[HSE06] ilmenite-type ZnTiO3 (space group R-3), Li dopant on a Zn site (Li_Zn): (+/-) level relative to the valence band maximum = 0.86 eV, (+/-) level's depth below the conduction band minimum = 4.02 eV
[HSE06] ethylene glycol (C2H6O2), O vacancy (V_O), at (0.01, 0.65, 0.89), Wyckoff 4a: (2+/0) level relative to the valence band maximum = 1.53 eV, (2+/0) level's depth below the conduction band minimum = 5.91 eV
[r2SCAN with HSE06 band edges] cubic CaIn2O4 (space group Fd-3m), In vacancy (V_In): (2-/3-) level relative to the valence band maximum = 2.33 eV, (2-/3-) level's depth below the conduction band minimum = 1.23 eV
[r2SCAN with HSE06 band edges] tetragonal MgGa2GeN4 (space group I-42m), Ga-on-Ge antisite defect (Ga_Ge) (remark: further charges may be stable): (0/-) level relative to the valence band maximum = 0.82 eV, (0/-) level's depth below the conduction band minimum = 2.61 eV
[r2SCAN with HSE06 band edges] Cs2UO2(P2O7) (space group Pmmn), interstitial H: (+/0) level relative to the valence band maximum = 2.95 eV, (+/0) level's depth below the conduction band minimum = 1.41 eV
[HSE06] tetragonal MgAgSb (space group I-4c2), C dopant on a Sb site (C_Sb): (0/-) level relative to the valence band maximum = 0.00 eV, (0/-) level's depth below the conduction band minimum = 0.30 eV
[r2SCAN+rVV10 with HSE06 band edges] Cd4BeSe5 (space group I-4), V on Cd's site: (+/0) level relative to the valence band maximum = 1.36 eV, (+/0) level's depth below the conduction band minimum = 0.61 eV
[HSE06] monoclinic Cu2CdGeTeS3 (space group Cm), H interstitial defect (H_i) (remark: further charges may be stable): (+/-) level relative to the valence band maximum = 1.10 eV, (+/-) level's depth below the conduction band minimum = 0.10 eV
[HSE06] monoclinic AgMgGaSe3 (space group Cm), Ag-on-Mg antisite defect (Ag_Mg): (0/-) level relative to the valence band maximum = 0.13 eV, (0/-) level's depth below the conduction band minimum = 1.17 eV
[r2SCAN] monoclinic HfO2, Sr-Si pair (Sr_Hf–Si_Hf) (remark: the host may rearrange around Si_Hf–Sr_Hf(0)): (0/2-) level relative to the valence band maximum = 0.84 eV
[r2SCAN] 2H-WS2 (space group P63/mmc), O on S's site next to Re on W's site: (+/0) level relative to the valence band maximum = 0.81 eV
[r2SCAN+rVV10 with HSE06 band edges] triclinic As2Se3 (space group P-1), Ge dopant on an As site (Ge_As), lattice site 2i, frac. coords [0.06, 0.13, 0.16] (remark: further charges may be stable): (0/-) level relative to the valence band maximum = 0.57 eV, (0/-) level's depth below the conduction band minimum = 1.33 eV
[r2SCAN+rVV10 with HSE06 band edges] Sr3BiN (space group Pm-3m), interstitial Bi: (+/-) level relative to the valence band maximum = 0.19 eV, (+/-) level's depth below the conduction band minimum = 0.73 eV
[HSE06] monoclinic AlTaO4 (space group C2/m), F dopant on an O site (F_O), lattice site 4i, frac. coords [0.14, 0, 0.03]: (+/0) level relative to the valence band maximum = 4.80 eV, (+/0) level's depth below the conduction band minimum = 0.94 eV
[r2SCAN with HSE06 band edges] tetragonal ordered Mg0.5Zn0.5S (space group P-4m2), Mn dopant on a Mg site (Mn_Mg): (+/0) level relative to the valence band maximum = 0.55 eV, (+/0) level's depth below the conduction band minimum = 3.26 eV
[r2SCAN] 4H-SiC (space group P6_3mc), S-Mg pair (S_C–Mg_Si) (remark: at or just beyond a band edge in HSE06): (2+/+) level relative to the valence band maximum = -0.26 eV
[r2SCAN with HSE06 band edges] anti-bixbyite Mg3P2, N dopant on a P site (N_P), at (0, 0, 0), Wyckoff 8a: (+/0) level relative to the valence band maximum = 0.06 eV, (+/0) level's depth below the conduction band minimum = 2.18 eV
[r2SCAN+rVV10 with HSE06 band edges] rock-salt PbTe (space group Fm-3m), Pb on Te's site: (+/0) level relative to the valence band maximum = 0.47 eV, (+/0) level's depth below the conduction band minimum = 0.68 eV, (0/-) level relative to the valence band maximum = 0.47 eV, (0/-) level's depth below the conduction band minimum = 0.68 eV, (-/2-) level relative to the valence band maximum = 0.49 eV, (-/2-) level's depth below the conduction band minimum = 0.66 eV
[r2SCAN with HSE06 band edges] AlSnSbO6 (space group P-31c), Si on Al's site (remark: further charges may be stable): (+/0) level relative to the valence band maximum = 3.53 eV, (+/0) level's depth below the conduction band minimum = 0.03 eV
[r2SCAN+rVV10 with HSE06 band edges] monoclinic As2Te3, Ge dopant on an As site (Ge_As), lattice site 4i, frac. coords [0.29, 0, 0.86] (remark: further charges may be stable): (0/-) level relative to the valence band maximum = 0.09 eV, (0/-) level's depth below the conduction band minimum = 0.67 eV
[r2SCAN] α-CaF2, O-O pair (O_F–O_F): (2+/+) level relative to the valence band maximum = 1.26 eV, (+/0) level relative to the valence band maximum = 3.16 eV, (0/2-) level relative to the valence band maximum = 4.15 eV
[HSE06] amorphous GeO2, O vacancy, mean over sites (remark: this method failed its lab check; a learned potential made the glass): (2+/+) level relative to the valence band maximum = 2.92 eV, (2+/+) level's depth below the conduction band minimum = 2.30 eV, (+/0) level relative to the valence band maximum = 2.25 eV, (+/0) level's depth below the conduction band minimum = 2.98 eV, (-/2-) level relative to the valence band maximum = 4.75 eV, (-/2-) level's depth below the conduction band minimum = 0.48 eV
[r2SCAN with HSE06 band edges] trigonal Cs2ZrF6 (space group P-3m1), H interstitial defect (H_i): (+/-) level relative to the valence band maximum = 6.20 eV, (+/-) level's depth below the conduction band minimum = 3.02 eV
[r2SCAN with HSE06 band edges] triclinic Ge7Si25 (space group P1), As dopant on a Ge site (As_Ge), at (1.0, 0.99, 0.25), Wyckoff 1a: (+/0) level relative to the valence band maximum = 1.04 eV, (+/0) level's depth below the conduction band minimum = 0.03 eV